First-principles data

SOGGA gives the Nb-W compound Nb3W (Fm-3m, cubic) (remark: without LO-TO splitting) a maximum zone-center phonon frequency (no LO-TO splitting) of 242 cm^-1.

PET-OMat-S (machine-learned potential) gives the Ni-Cu-Ga compound Ni2CuGa (P4/mmm, tetragonal) (remark: without LO-TO splitting) a maximum zone-center phonon frequency (no LO-TO splitting) of 267 cm^-1.

r²SCAN predicts that titanium sulfide (Ti5S8) (C2/m, monoclinic) (remark: without LO-TO splitting) has a maximum zone-center phonon frequency (no LO-TO splitting) of 404 cm^-1.

MACE-MPA-0 (machine-learned potential) gives magnesium lanthanum nickel silicide (MgLaNiSi2) (I-4m2, tetragonal) (remark: without LO-TO splitting) a maximum zone-center phonon frequency (no LO-TO splitting) of 382 cm^-1.

PET-MAD-S 1.6 (machine-learned potential) predicts that the V-Au compound VAu3 (P4/mmm, tetragonal) (remark: not the ground state; without LO-TO splitting) has a maximum zone-center phonon frequency (no LO-TO splitting) of 241 cm^-1.

MACE-MPA-0 (machine-learned potential) predicts that the Ag-Ni-Co compound AgNi2Co3 (P4/mmm, tetragonal) (remark: without LO-TO splitting) has a maximum zone-center phonon frequency (no LO-TO splitting) of 232 cm^-1.

r²SCAN gives the Ta-Nb-Mo compound TaNb4Mo (Cmmm, orthorhombic) (+2% strain along [100], no Poisson relaxation) (remark: without LO-TO splitting) a maximum zone-center phonon frequency (no LO-TO splitting) of 221 cm^-1.

PBEsol gives Ca4Pt2Pd (R-3m) (remark: without LO-TO splitting) a maximum zone-center phonon frequency (no LO-TO splitting) of 229 cm^-1.